With r2SCAN, we obtain for Pd3Np(100) [Pm-3m] a surface energy of 1.64 J/m2.
Calculations on the R-3m GeSb2Te4 (0001)/P21/c TaON (100) interface with r²SCAN+rVV10 with HSE06 band edges yield a hole barrier from GeSb2Te4 into TaON of 2.73 eV and an electron barrier from TaON into GeSb2Te4 of -0.120 eV.
Calculations on σ-Ni2P2O7 (at a temperature of 300 K) with r²SCAN+U yield a Λ_median of heat-carrying phonons of 23 nm, a median group velocity of heat-carrying phonons of 3.6 km s⁻¹ and a median lifetime of heat-carrying phonons of 5.1 ps.
Calculations on Al22GdO34 [P-1] with r2SCAN yield a mean atoms-in-molecules (AIM) charge on Gd of 1.65 e, a mean atoms-in-molecules (AIM) charge on Al of 2.58 e and a mean atoms-in-molecules (AIM) charge on O of -1.72 e.